GaPdV₆ (Pm3̄, cubic) by r2SCAN → EFG Vzz (V) -1.63 ×10²¹ V/m², asymmetry parameter η of the V EFG tensor 0.13, absolute value of the nuclear quadrupole coupling constant of vanadium 2.04 MHz, maximum vanadium nuclear quadrupole resonance (NQR) frequency 0.437 MHz, EFG Vzz (Pd) 0.80 ×10²¹ V/m², asymmetry parameter η of the Pd EFG tensor 0.00
CrP₅O₁₅ (Pc, monoclinic) by r2SCAN+U+rVV10 → energy above the hull (EAH) 121 meV per atom, volumetric mass density 2.66 g/cm³